Simulation summary

Calculations on NaTl2ScF6 (Fm-3m, No. 225) with r2SCAN+rVV10 yield an average volume per atom of 15.4 Å3/atom.